Calculated properties

AgZnVO4 (space group Pc) / r²SCAN / density 4.52 g/cm³ / cohesive energy 4.70 eV/atom
thallic fluoride (TlF3) (space group C2), spin-unpolarized / r2SCAN+rVV10 / density 8.76 g/cm³ / cohesive energy 3.24 eV/atom [experiment: TlF3 (orthorhombic, Pnma): density = 8.65 g/cm³]
KCuMoS4 (space group I-4) / r²SCAN / density 3.10 g/cm³ / cohesive energy 4.01 eV/atom
actinium oxide iodide (AcOI) (space group P4/nmm) / r2SCAN+rVV10 / density 7.36 g/cm³ / energy above competing phases -191 meV/atom / cohesive energy 5.82 eV/atom
Hg(CNO)2 (space group R-3m) / r2SCAN+rVV10 / density 4.33 g/cm³ / energy above competing phases 1002 meV/atom / cohesive energy 4.10 eV/atom
BaCo2S4 (space group I4/m) / r²SCAN / density 4.19 g/cm³ / energy above competing phases 127 meV/atom / cohesive energy 4.27 eV/atom
dicarbon monofluoride (C2F) (space group P-3m1) / r2SCAN+rVV10 / density 3.33 g/cm³ / energy above competing phases 222 meV/atom / cohesive energy 6.06 eV/atom
Li4BeO3 (space group P-1) / GGA-PBE / density 2.15 g/cm³ / cohesive energy 4.47 eV/atom
SrPt3Si2 (space group P6/mmm) / r²SCAN / density 11.45 g/cm³ / energy above competing phases 39 meV/atom / cohesive energy 5.59 eV/atom / states at Fermi level 0.60 per eV per atom
RbAgCd3Te4 (space group Cm) / r2SCAN+rVV10 / density 5.57 g/cm³ / energy above competing phases 43 meV/atom / cohesive energy 2.56 eV/atom
KBeH3 (space group R3m) / r²SCAN / density 1.20 g/cm³ / cohesive energy 2.50 eV/atom
CrAu3 (space group Pm-3m) / GGA-PBE / density 15.30 g/cm³ / energy above competing phases 61 meV/atom / cohesive energy 3.25 eV/atom / states at Fermi level 0.42 per eV per atom
RbCu2VS4 (space group Ama2) / r²SCAN / density 3.54 g/cm³ / energy above competing phases -19 meV/atom / cohesive energy 4.11 eV/atom
tetradymite-type Sb2Te2Se / r2SCAN+D4 / density 6.13 g/cm³ / energy above competing phases -10 meV/atom
FeScO2(OH)2 (space group Fdd2) / r²SCAN / density 3.90 g/cm³ / energy above competing phases 47 meV/atom / cohesive energy 5.18 eV/atom
Ba3P2H2 (space group P3m1) / r2SCAN+rVV10 / density 4.09 g/cm³ / cohesive energy 3.56 eV/atom
Li3IrPd2 (space group P-6m2) / r²SCAN / density 8.72 g/cm³
CuMg3Ni2O6 (space group C2/m) / r2SCAN+U / density 5.20 g/cm³ / energy above competing phases 50 meV/atom
Mn3Ge (space group I4mm) / r²SCAN / density 7.16 g/cm³ / states at Fermi level 0.50 per eV per atom
Li3Si (space group Cmmm) / GGA-PBE / density 1.29 g/cm³ / energy above competing phases 47 meV/atom / cohesive energy 2.56 eV/atom / states at Fermi level 0.26 per eV per atom
Zr3B2N2 (space group R-3m) / GGA-PBE / density 6.75 g/cm³ / energy above competing phases 19 meV/atom / cohesive energy 7.36 eV/atom / states at Fermi level 0.20 per eV per atom
CeNF (space group R-3m) / r2SCAN+rVV10 / density 6.72 g/cm³ / cohesive energy 6.21 eV/atom
YBS3 (space group R32) / r2SCAN+rVV10 / density 2.93 g/cm³ / energy above competing phases 132 meV/atom / cohesive energy 5.30 eV/atom
MgCo2V2O8 (space group C2/m) / r2SCAN+U / density 4.32 g/cm³ / energy above competing phases 17 meV/atom
CsTaSe3 (space group P6_3/mmc) / r²SCAN / density 5.89 g/cm³ / energy above competing phases 19 meV/atom / cohesive energy 4.41 eV/atom / states at Fermi level 0.31 per eV per atom
ScBeC (space group P4/nmm) / r²SCAN / density 3.22 g/cm³ / energy above competing phases 152 meV/atom / cohesive energy 5.54 eV/atom / states at Fermi level 0.30 per eV per atom
LaNi2Ga2 (space group I4/mmm) / LDA / density 7.93 g/cm³ / states at Fermi level 0.76 per eV per atom
TlSrI3 (space group R3c) / GGA-PBE / density 4.53 g/cm³ / energy above competing phases 16 meV/atom / cohesive energy 2.81 eV/atom
BaPr2Zn4S8 (space group P2/m) / r²SCAN / density 4.09 g/cm³
Ta8Os3B6 (space group Cmmm) / GGA-PBE / density 16.03 g/cm³ / energy above competing phases 27 meV/atom / cohesive energy 8.14 eV/atom / states at Fermi level 0.51 per eV per atom
K3AuZn2As3 (space group P-62m) / GGA-PBE / density 4.41 g/cm³ / energy above competing phases 45 meV/atom / cohesive energy 2.29 eV/atom / states at Fermi level 0.28 per eV per atom
niobium(III) nitride (NbN) (space group I4_1md) / r²SCAN / density 8.17 g/cm³ / energy above competing phases 40 meV/atom / cohesive energy 6.91 eV/atom [experiment: NbN (NaCl type, Fm-3m): cohesive energy = 7.405 eV per atom; NbN (fcc, Fm-3m): density = 8.4 g/cm³ (298 K)]